First-principles data

According to r²SCAN+rVV10 with HSE06 band edges, Im3̄m Cr(110) on R3̄m RbTbSe₂(101̄4) (remark: this method failed a lab check: a barrier's change between two metals on one substrate; 4f levels left out) has a Schottky barrier height for electrons of 0.42 eV and a Schottky barrier height for holes of 2.12 eV. According to r²SCAN and r²SCAN+rVV10, Cd₄SeS₃ (Pmn2₁, orthorhombic) has a largest linear electro-optic coefficient of 3.19 pm/V, a maximum electro-optic figure of merit n³r of 43.4 pm/V and a largest n³r divided by the dielectric constant along the field of 4.64 pm/V. According to r²SCAN+rVV10, Sr₅As₃H (P6₃/mcm, hexagonal) has an average net Bader charge per Sr atom of 1.37 e, an average net Bader charge per As atom of -2.02 e and an average net Bader charge per H atom of -0.80 e. At the HSE06 level, Ga₂AgPtSr (100) (P4/nmm, tetragonal) (6.6 Å film) shows a work function of 3.61 eV. According to vdW-DF2, Nb-site vanadium (site 1 of 2) in Nb₂ZrHf₂S₁₀ (P3m1, trigonal) (1 in 6) (remark: doubtful: it includes the strain energy of another functional's geometry) has a substitutional energy of 0.06 eV. According to r2SCAN, Zr₂ScBa₃O₉ (P3̄m1, trigonal) has a volume magnetization μ0M of 0.052 T and a degree of spin polarisation at the Fermi energy of -91 %. According to r²SCAN+rVV10, maslovite (PtBiTe) has an ε2^inter(0.5 eV) of 58, an ε2^inter(0.75 eV) of 32, an ε2^inter(1 eV) of 20, an ε2^inter(1.25 eV) of 22, an ε2^inter(1.5 eV) of 18 and an ε2^inter(2 eV) of 24. According to r2SCAN, InMg (Pmma, orthorhombic) has a nearest-neighbour bond length d(Mg–In) of 3.10 Å.